First-principles data

When SnGe2Te3 in Immm is calculated with r2SCAN+rVV10, the plasmonic FOM (−Re ε/Im ε) at 633 nm is 0.82, the solar-weighted absorptance of an optically thick sample is 25 %, the luminous transmittance of a 10 nm thick film is 9 %, the spectral width of the hyperbolic regime is 0.00 eV and the mean imaginary dielectric constant ε₂ due to interband transitions at wavelengths of 800 to 2500 nm is 73.